monoclinic Na2HgSiO4 [Pc] was studied in derived from G₀W₀@HSE06, where its G0W0 correction to the HSE06 band gap equals 1.44 eV.